Computed values

With r²SCAN+rVV10, we obtain for amorphous Si89Zr11 oxide (remark: a learned potential made the glass; the cells have voids; this method failed its lab check; its conductivities tend to be low) a κ$_{AF}$(300 K) of 0.815 W/mK and a thermal diffusivity (300 K) of 0.485 mm²/s. Calculations on amorphous B52N21H17Si10 at 1.729 g/cm³ with r²SCAN+rVV10 (remark: a learned potential made the glass; this method failed its lab check; its conductivities tend to be low) yield a κ$_{AF}$(300 K) of 0.759 W/mK and a thermal diffusivity (300 K) of 0.435 mm²/s. Calculations on amorphous Al51Si49 oxide with r²SCAN+rVV10 (remark: a learned potential made the glass; this method failed its lab check; its conductivities tend to be low) yield a κ$_{AF}$(300 K) of 1.04 W/mK and a thermal diffusivity (300 K) of 0.519 mm²/s. With r²SCAN+rVV10, we obtain for amorphous Y$_{6.6}$O$_{63.6}$Al$_{11.9}$Si$_{17.9}$ (remark: a learned potential made the glass; this method failed its lab check; its conductivities tend to be low) a κ$_{AF}$(300 K) of 0.875 W/mK and a thermal diffusivity (300 K) of 0.433 mm²/s. Calculations on amorphous Si$_{24.3}$La$_{7.4}$Al$_{3.5}$O$_{64.9}$ with r²SCAN+rVV10 (remark: a learned potential made the glass; this method failed its lab check; its conductivities tend to be low) yield a κ$_{AF}$(300 K) of 0.731 W/mK and a thermal diffusivity (300 K) of 0.385 mm²/s. Calculations on amorphous Si$_{28.8}$Y$_{11.2}$O$_{31.2}$N$_{28.8}$ with r²SCAN+rVV10 (remark: a learned potential made the glass; this method failed its lab check; its conductivities tend to be low) yield a κ$_{AF}$(300 K) of 0.879 W/mK and a thermal diffusivity (300 K) of 0.423 mm²/s. Calculations on amorphous Hf$_{28}$Y$_{3.9}$Mg$_{3.2}$O$_{65}$ with r²SCAN+rVV10 (remark: a learned potential made the glass; this method failed its lab check; its conductivities tend to be low) yield a κ$_{AF}$(300 K) of 0.828 W/mK and a thermal diffusivity (300 K) of 0.331 mm²/s. Calculations on amorphous Zn66Hf17Sn17 oxide with r²SCAN+rVV10 (remark: a learned potential made the glass; this method failed its lab check; its conductivities tend to be low) yield a κ$_{AF}$(300 K) of 0.814 W/mK and a thermal diffusivity (300 K) of 0.299 mm²/s. With r²SCAN+rVV10, we obtain for amorphous Bi40Ta12Te48 oxide (remark: a learned potential made the glass; this method failed its lab check; its conductivities tend to be low) a κ$_{AF}$(300 K) of 0.503 W/mK and a thermal diffusivity (300 K) of 0.243 mm²/s. With r²SCAN+rVV10, we obtain for amorphous La$_{35.2}$Al$_{4.8}$O$_{60}$ (remark: a learned potential made the glass; this method failed its lab check; its conductivities tend to be low) a κ$_{AF}$(300 K) of 0.718 W/mK and a thermal diffusivity (300 K) of 0.342 mm²/s. Calculations on amorphous Hf$_{14.3}$Zr$_{14.3}$Ba$_{7.1}$O$_{64.3}$ with r²SCAN+rVV10 (remark: a learned potential made the glass; this method failed its lab check; its conductivities tend to be low) yield a κ$_{AF}$(300 K) of 0.711 W/mK and a thermal diffusivity (300 K) of 0.313 mm²/s. With r²SCAN+rVV10, we obtain for amorphous tin-germanium-antimony-tellurium (5 at.% Sn, 50 at.% Ge, 10 at.% Sb and 35 at.% Te) (remark: a learned potential made the glass; this method failed its lab check; its conductivities tend to be low) a κ$_{AF}$(300 K) of 0.177 W/mK and a thermal diffusivity (300 K) of 0.130 mm²/s. With r²SCAN+rVV10, we obtain for amorphous Zn55In24Ga21 oxide (remark: a learned potential made the glass; this method failed its lab check; its conductivities tend to be low) a κ$_{AF}$(300 K) of 0.746 W/mK and a thermal diffusivity (300 K) of 0.288 mm²/s. With r²SCAN+rVV10, we obtain for amorphous Hf$_{17.5}$Y$_{7.3}$Al$_{6.2}$La$_{5.5}$O$_{63.5}$ (remark: a learned potential made the glass; this method failed its lab check; its conductivities tend to be low) a κ$_{AF}$(300 K) of 0.814 W/mK and a thermal diffusivity (300 K) of 0.335 mm²/s. Calculations on amorphous Bi54La26Hf20 oxide with r²SCAN+rVV10 (remark: a learned potential made the glass; this method failed its lab check; its conductivities tend to be low) yield a κ$_{AF}$(300 K) of 0.557 W/mK and a thermal diffusivity (300 K) of 0.275 mm²/s. Calculations on amorphous Si$_{0.832}$N$_{0.168}$:H (5 at.% H, mass density 2.418 g cm⁻³) with r²SCAN+rVV10 (remark: a learned potential made the glass; this method failed its lab check; its conductivities tend to be low) yield a κ$_{AF}$(300 K) of 0.751 W/mK and a thermal diffusivity (300 K) of 0.422 mm²/s. Calculations on amorphous Ti$_{20.3}$Mg$_{19.5}$O$_{60.2}$ with r²SCAN+rVV10 (remark: a learned potential made the glass; this method failed its lab check; its conductivities tend to be low) yield a κ$_{AF}$(300 K) of 1.34 W/mK and a thermal diffusivity (300 K) of 0.496 mm²/s. Calculations on amorphous Al$_{21.6}$Si$_{9.3}$Ti$_{4.1}$La$_{2.2}$O$_{62.7}$ with r²SCAN+rVV10 (remark: a learned potential made the glass; this method failed its lab check; its conductivities tend to be low) yield a κ$_{AF}$(300 K) of 1.10 W/mK and a thermal diffusivity (300 K) of 0.489 mm²/s. Calculations on amorphous Zn$_{27.4}$Sn$_{13.3}$Ga$_{2.1}$O$_{57.2}$ with r²SCAN+rVV10 (remark: a learned potential made the glass; this method failed its lab check; its conductivities tend to be low) yield a κ$_{AF}$(300 K) of 0.824 W/mK and a thermal diffusivity (300 K) of 0.306 mm²/s. Calculations on amorphous Zn$_{30.4}$Si$_{13}$O$_{56.5}$ with r²SCAN+rVV10 (remark: a learned potential made the glass; this method failed its lab check; its conductivities tend to be low) yield a κ$_{AF}$(300 K) of 0.657 W/mK and a thermal diffusivity (300 K) of 0.274 mm²/s. Calculations on amorphous Si$_{23.1}$Al$_{14.2}$O$_{53.3}$N$_{9.4}$ with r²SCAN+rVV10 (remark: a learned potential made the glass; the cells have voids; this method failed its lab check; its conductivities tend to be low) yield a κ$_{AF}$(300 K) of 1.08 W/mK and a thermal diffusivity (300 K) of 0.540 mm²/s. With r²SCAN+rVV10, we obtain for amorphous Hf77Si23 oxynitride with 29% N (remark: a learned potential made the glass; this method failed its lab check; its conductivities tend to be low) a κ$_{AF}$(300 K) of 0.726 W/mK and a thermal diffusivity (300 K) of 0.304 mm²/s. With r²SCAN+rVV10, we obtain for amorphous germanium-selenium-sulfur (27 at.% Ge, 50 at.% Se and 23 at.% S) (remark: a learned potential made the glass; this method failed its lab check; its conductivities tend to be low) a κ$_{AF}$(300 K) of 0.142 W/mK and a thermal diffusivity (300 K) of 0.112 mm²/s. With r²SCAN+rVV10, we obtain for amorphous Si$_{20.3}$Zr$_7$Ge$_6$O$_{66.7}$ (remark: a learned potential made the glass; this method failed its lab check; its conductivities tend to be low) a κ$_{AF}$(300 K) of 0.666 W/mK and a thermal diffusivity (300 K) of 0.364 mm²/s.